Ir2Ba2S5 (space group Pca21)
functional: r2SCAN meta-GGA
cell volume: 1649 Å³
number of atoms in the cell: 72